MgPt2Si [I4/mmm], on the lattice of MgPt2Ga; SCAN+rVV10; density of states within about 0.2 eV of the Fermi level 0.570 states/eV per atom; mean Fermi velocity 4.579 10⁵ m/s
Ca2Ag4Al5 [Fmmm]; r²SCAN; width of hyperbolic range 0.00 eV; mean interband ε2 from 800 to 2500 nm 45